At the HSE06, as a correction to r²SCAN+U+rVV10 level, a monoclinic CaMnGe2O6(110) slab in C2/c, no. 15 shows a surface ionisation energy by HSE06 of 6.37 eV and a surface electron affinity by HSE06 at the most stable face of 3.51 eV.

According to r²SCAN+rVV10, P-62m Pt2Ge (10-10) deposited on P6_3/mmc thulium (10-10) has a work of separation of 4.55 J/m², a shortest distance across of 2.63 Å and a contact potential of 1.61 eV.

At the r²SCAN shifted to the HSE06 gap level, monoclinic BaSc(AsO4)2 in C2/m, no. 12 shows an onset of direct absorption at 1 per μm of 3.01 eV, a calculated onset above band gap of 0.45 eV, an onset of direct absorption at 10 per μm of 3.19 eV, a direct absorption at 589 nm of 0.00 per μm and an efficiency of an ideal solar cell 0.5 μm thick by direct absorption of 4.2 %.

According to r²SCAN+rVV10, P6_3/mmc SrAgP (10-10) deposited on F-43m gallium arsenide (111)B, coincidence cell 2 has a work of separation of 0.804 J/m², a shortest distance across of 2.24 Å and an interface dipole of -1.05 eV.

At the r²SCAN+rVV10 level, cubic CoZr6Br15 in Im-3m, no. 229 shows an energy above hull of 0.0 meV/atom, a cohesive energy of 4.41 eV/atom and a density of 4.94 g/cm³.

According to r²SCAN+rVV10, monoclinic C10H10N4O in Cc, no. 9 has a mean Bader basin volume (C) of 10.1 Å³, a mean Bader basin volume (H) of 5.6 Å³, a mean Bader basin volume (O) of 15.2 Å³ and a mean Bader basin volume (N) of 14.3 Å³.

At the r2SCAN level, ZrBeSi in P63/mmc shows a resistivity times mean free path along worst axis of 43.9 ×10⁻¹⁶ Ω m².

At the r2SCAN level, Y2CrZnC in P4/mmm shows a mean interband ε2 from 800 to 2500 nm of 20.

According to r²SCAN+rVV10 shifted to the HSE06 gap, C6H15NO4 in P-3 has an onset of direct absorption at 1 per μm of 7.48 eV, a calculated onset above band gap of 0.21 eV, an onset of direct absorption at 10 per μm of 8.50 eV, a direct absorption at 589 nm of 0.00 per μm and an efficiency of an ideal solar cell 0.5 μm thick by direct absorption of 0.0 %.

According to r2SCAN, the (10-10) surface of NiRhF6 in R-3 (5.7 Å film) has a net moment of 0.38 μB per atom.

According to r²SCAN + spin-orbit coupling, electrons in BaCa3Si10O6N12 in P1 has a Seebeck coefficient at 600 K (doping 1e+18 per cm³) of -578 μV/K, a Seebeck coefficient at 600 K (doping 1e+19 per cm³) of -380 μV/K, a Seebeck coefficient at 600 K (doping 1e+20 per cm³) of -186 μV/K and a Seebeck coefficient at 600 K (doping 1e+21 per cm³) of -35 μV/K.

According to TASK, tetragonal RbLiZnS2 in I-4m2, no. 119 has a calculated smallest direct gap of 4.351 eV.

According to r2SCAN, monoclinic CaGa2SiO6 in C2/c, no. 15 has a volume of 12.7 Å³ per atom.

At the r2SCAN level, orthorhombic ordered ScGa1.5Al1.5 in Pmmm, no. 47 shows an interband ε2 (3 eV) of 17 and an interband ε2 (5 eV) of 12.

At the r2SCAN level, monoclinic Y3Pt4In2 in C2/m, no. 12 shows a reflectance (450 nm) of 43 %, a reflectance (550 nm) of 46 %, a reflectance (633 nm) of 56 % and a reflectance (650 nm) of 58 %.

According to r2SCAN, M-type lutetium tantalate in C2/c, no. 15 has a lowest optical phonon at the zone centre (negative if imaginary) of 103.0 cm⁻¹, a mean lattice thermal conductivity at 300 K of 5.606 W/(m K) and a mean lattice thermal conductivity at 300 K with a single isotope of each element of 5.608 W/(m K).